Simulation summary

| Formula | Space group | Method | Remark | Net magnetic moment [μB per formula unit] |
|---|---|---|---|---|
| SnClF | R-3, no. 148 | r2SCAN+rVV10 | - | 0.00 |
| double perovskite Ba2MnMoO6 | Fm-3m | r²SCAN | - | 0.00 |
| Rb3LaF6 | P21/c | r²SCAN | - | 0.00 |
| Ti2Co3Si2 | R3m, no. 160 | r²SCAN | - | 1.00 |
| Co4MnNi3B4 | Amm2, no. 38 | HSE06 | another spin order may be lower | 10.07 |
| Ca7Sc2O10 | C2/m, no. 12 | r²SCAN | - | 0.00 |
| In4As3Se | I-42m, no. 121 | r2SCAN+rVV10 | - | 0.00 |
| Eu2TlIn3 | P3m1, no. 156 | r²SCAN | - | 14.07 |
| Co2Ni2CuPd3 | Pmm2, no. 25 | PBEsol | another spin order may be lower | 5.81 |
| Ru2Te3Se | P21, no. 4 | HSE06 | - | 0.00 |
| Ba4SbSe2 | I41/amd, no. 141 | r2SCAN+rVV10 | - | 0.94 |
| TaV2C2 | Cmcm, no. 63 | r²SCAN | - | 0.00 |
| MnFeCo | P3m1, no. 156 | PBEsol | doubtful | 0.25 |
| CeMgCo4 | F-43m, no. 216 | PBE | - | 3.77 |
| GeSi2Te5 | P21/c, no. 14 | r2SCAN+rVV10 | - | 0.00 |
| BaLaFe2O5 | P4/mmm | HLE17 | other calculations of this phase find no net moment | 8.8 |
| RhPd4In5 | P4/mmm, no. 123 | r²SCAN | - | 0.18 |
| Cu3Co | Pm-3m, no. 221 | r²SCAN | another spin order may be lower | 1.73 |
| Fe3CoPdNi | P4mm, no. 99 | optB88-vdW | another spin order may be lower | 11.21 |
| Sr7Cu16CdSi8Se32 | C2, no. 5 | r2SCANh | - | 0.00 |
| Cd2CoHgTe4 | Pmm2 | HSE06 | - | 0.00 |
| Nb3SeCl7 | P3m1, no. 156 | r2SCAN+rVV10 | - | 0.00 |
| TiGaO3 | R3c, no. 161 | LDA | another spin order may be lower | 0.97 |
| Mn5B2 | C2/c, no. 15 | r²SCAN | doubtful; another spin order may be lower | 1.00 |